First-principles data

compound  symmetry  case  method  remark  result
La2Pd3PtSi4  #115  -  r2SCAN  -  unscreened free-electron (Drude) plasma energy 4.43 eV; smallest principal Drude plasma energy ħω_p 2.81 eV; first (lowest) plasmon energy 15.30 eV; LSPR quality factor −ε′/ε″ (λ = 633 nm) 0.21; absorptance averaged over the solar spectrum in the opaque limit 43 %; light transmittance τv of a 10 nm layer 36 %
Sr2AgN  R-3m  -  r2SCAN+rVV10  -  density of states effective mass for electrons 0.20 m_0; effective density of states at the conduction band edge at 300 K 2.3e+18 per cm³; energy separation between the two lowest conduction bands 4.07 eV; hole effective mass mh* 0.68 m_0; effective hole mass for density of states calculations 3.2 m_0; 300 K effective density of valence-band states NV 1.4e+20 per cm³
SiC  #216  migration of the Sb_Si–Va_Si pair, 3C, singly positive, unpaired electrons: 2  HSE06  -  migration barrier in all three dimensions 6.44 eV; max. ETS over solute jumps 5.53 eV
Ba6Tc2N6O  #148  -  HSE06  -  calculated band gap Eg 0.00 eV
Rb2CuAs  #63  -  r2SCAN+rVV10 shifted to the HSE06 gap  -  calculated absorption onset relative to the band gap 0.50 eV; absorption threshold for vertical transitions at α = 10 μm⁻¹ 2.56 eV; α_dir(589 nm) 0.61 per μm; η_max of an ideal 0.5 μm thick solar cell (direct transitions only) 17.9 %
CsRb2BO3  #59  -  r2SCAN  -  principal component of the electric field gradient at the cesium site -16.1 ×10²¹ V/m²; EFG asymmetry parameter η at the Cs site 0.19; magnitude of e²qQ/h at the Cs site 1.33 MHz; highest Cs NQR frequency 0.285 MHz; principal component of the electric field gradient at the rubidium site -5.94 ×10²¹ V/m²; EFG asymmetry parameter η at the Rb site 0.32
Bi5Cu2O12  C2/m  -  r2SCAN+U  -  atomic volume 13.4 Å³ per atom
Mn2Pd8In  #12  -  r2SCAN  -  stiffness matrix element C44 77.8 GPa; stiffness matrix element C55 38.3 GPa; stiffness matrix element C66 75.6 GPa; stiffness matrix element C15 -18.4 GPa; stiffness matrix element C25 -0.9 GPa; stiffness matrix element C35 16.2 GPa
Gd2Th2UO10  #166  -  r2SCAN  -  bulk modulus B 183 GPa
Y5B  #166  -  PBEsol  -  lattice constant a 3.547 angstrom; unit-cell parameter c 45.12 angstrom; density 4.614 g/cm³; mean NN distance 3.039 angstrom
Ni3Cd  #194  -  HSE06  doubtful: the cell isn't fully relaxed  calculated band gap Eg 0.00 eV
FeNiRh4In2  P4/mmm  -  r2SCAN  -  number of electrons in occupied 5s states per In atom 1.1; number of electrons in occupied 5p states per In atom 2.2